DFT results

Fm-3m NdSe(100)/Cmcm ZrSi2(010) junction by r2SCAN+rVV10 => minimum distance across the interface d_min 2.85 angstrom, Φ(NdSe) − Φ(ZrSi2) -2.67 eV
CsLuNiSe3 (P21/m, No. 11) by r2SCAN+rVV10 => mean net atomic charge of Cs from Bader analysis 0.80 e, mean net atomic charge of Lu from Bader analysis 1.90 e, mean net atomic charge of Ni from Bader analysis 0.51 e, mean net atomic charge of Se from Bader analysis -1.07 e
C8H12Br2Se (C2/c, No. 15) by r2SCAN+rVV10 => E_form -0.1 eV atom⁻¹
TeO3 (R32, No. 155), carriers: electrons by HSE06 with spin-orbit coupling where it matters, at 300 K => m*_DOS,e (HSE06) 0.37 m_0
TaTiMoPd (P4mm, No. 99) by mBEEF => mean atomic volume 16 Å³/atom
Mg3Pd2Ga4 (C2/m, No. 12) by DFT-r2SCAN => 44 component of the elastic stiffness tensor in Voigt notation 53.4 GPa, 55 component of the elastic stiffness tensor in Voigt notation 51.5 GPa, 66 component of the elastic stiffness tensor in Voigt notation 29.3 GPa, 15 component of the elastic stiffness tensor in Voigt notation 12.6 GPa, 25 component of the elastic stiffness tensor in Voigt notation 9.7 GPa, 35 component of the elastic stiffness tensor in Voigt notation -15.6 GPa
IrVI6 (P-31m, No. 162) by r2SCAN+U+rVV10 => magnitude of e²qQ/h at the I site 965 MHz, highest I NQR frequency 257 MHz
Li5TaO5 (C2/m, No. 12) by DFT-r2SCAN => formation energy relative to the convex hull 4 meV atom⁻¹, cohesive energy 5.26 eV atom⁻¹, ρ_calc 4.61 g/cm3, DFT+SOC formation energy -2.525 eV atom⁻¹